LaTe2 (Immm)
functional: r2SCAN+rVV10
energy above the hull (EAH): 80 meV/atom
crystal binding energy relative to isolated atoms: 4.64 eV/atom
density: 6.17 g cm⁻³
formation enthalpy with spin-orbit coupling: -1.556 eV/atom
lab value: LaTe2 (Fe2As structure, P4/nmm): density 6.82 g/cm³